Simulation summary

## In2TeSe (R-3m), P substituting for Se, 1 in 7
PET-OMat-S (machine-learned potential) results
substitution energy: 0.75 eV

## SbNbO4 (Cmc21)
PBEsol results
lowest optical phonon frequency at Γ (imaginary shown as negative): 53.83 cm^-1

## Fe2PdPt8 (C2/m)
r²SCAN with spin–orbit coupling results
BH_max limit: 92 kJ/m³
spin magnetization: 0.68 T

## Ca2NbMoO6 (P21/c), at 300 K
r²SCAN+U results
lattice thermal conductivity: 6.0 W/(m·K)
isotopically pure lattice thermal conductivity: 6.0 W/(m·K)
κ_lat (grain size 100 nm): 4.3 W/(m·K)
thermal diffusivity α (lattice only): 2.2 mm²/s
CV: 2.67 MJ/(m³ K)
heat-capacity-weighted relative anharmonic linewidth (% of phonon frequency): 2.0

## SrYb(CN2)Br2 (Cm)
HSE06 results
calculated VBM–CBM gap: 2.91 eV

## TbCuSi (P63/mmc)
r2SCAN results
reflectance trough wavelength: 460 nm
reflectivity at the dip: 30 %

## MgRh6Si4 (P-6m2)
r2SCAN results
formation enthalpy: -0.85 eV/atom

## BaRuZn2In (P4/mmm)
r2SCAN results
Re(ε) at 633 nm: 7.3
ε2 at 633 nm: 11

## CsPmTiSe4 (P21/m)
r²SCAN+rVV10 shifted to the HSE06 gap results
n∞: 2.42
clamped-ion dielectric permittivity ε(∞): 5.85
index of refraction n for 589 nm light: 2.66
long-wavelength birefringence: 0.127
589 nm birefringence: 0.195
energy at which direct absorption first reaches 1 per micrometre: 2.66 eV

## Ba4AgAuO6 (Cmcm), interstitial Au
r²SCAN with HSE06 band edges results
remark: further charges may be stable
ZPL energy for hole capture by the 0 charge state: 2.08 eV
lattice relaxation energy for hole capture by the 0 charge state: 1.04 eV
⟨ħω⟩ (h⁺ capture, initial q = 0): 42 meV
lower bound to the Huang-Rhys S factor for hole capture at a centre in charge state 0: 25.1
classical activation energy for non-radiative capture of a hole by the defect with charge 0: 0.26 eV
vertical emission energy for radiative hole capture by the 0 state: 1.04 eV

## Ag2CuHF6 (Pmn21)
r2SCAN results
formation enthalpy: -1.49 eV/atom

## K2PdH6 (Fm-3m)
r²SCAN shifted to the HSE06 gap results
energy at which direct absorption first reaches 10 per micrometre: 4.68 eV
direct absorption coefficient at 589 nm: 0.00 per μm
η_max of an ideal 0.5 μm thick solar cell (direct transitions only): 0.0 %

## CdGa2Cl8 (C2/m)
r²SCAN+rVV10 results
vibrational contribution to the free energy at 50 K: 31 meV per atom
vibrational contribution to the free energy at 100 K: 25 meV per atom
vibrational contribution to the free energy at 200 K: 1 meV per atom
vibrational contribution to the free energy at 298 K: -33 meV per atom
vibrational contribution to the free energy at 600 K: -179 meV per atom
vibrational contribution to the free energy at 1000 K: -432 meV per atom

## Y7Ga2Te2 (Imm2)
r2SCAN results
d(log moment)/d(log volume): 0.48
bulk modulus under hydrostatic loading: 60.5 GPa

## Al2GeTe4 (I-4), holes
HSE06 with spin–orbit coupling results
maximum PF/τ at 300 K: 18 ×10¹⁰ W/(m K² s)
maximum PF/τ at 600 K: 38 ×10¹⁰ W/(m K² s)
maximum PF/τ at 900 K: 54 ×10¹⁰ W/(m K² s)

## LaTiO3 (R-3c)
r²SCAN+U results
O 2p orbital occupancy per atom: 4.9
normalized first moment of the occupied O 2p projected density of states about the VBM: -4.84 eV